{"formula": "CaMnWO₆", "sg": "No. 149", "xc": "MACE-MPA-0 (machine-learned potential)", "unit-cell volume [Å³]": 116.7, "number of formula units Z": 1}
{"formula": "Cu₄In", "sg": "No. 87", "xc": "r²SCAN", "unit cell volume [Å³]": 133.6, "number of formula units Z": 2, "volume per atom [Å³]": 13.36}
{"formula": "cubic Laves phase Al₂La", "sg": "No. 227", "xc": "PET-OMAD-S (machine-learned potential)", "unit-cell volume (Z = 8) [Å³]": 517.2}
{"formula": "Pb2SnS3", "sg": "Pmmn", "xc": "PET-MAD-S 1.6 (machine-learned potential)", "unit-cell volume [Å³]": 318.8, "number of atoms in the cell": 12}